{"compound": "Ba4FeRuO8", "space_group": "Cmmm", "method": "r²SCAN+U", "Curie Weiss temperature [K]": -70}
{"compound": "AlGaCoO4", "space_group": "P4122", "method": "r²SCAN+U", "Curie Weiss temperature [K]": -52}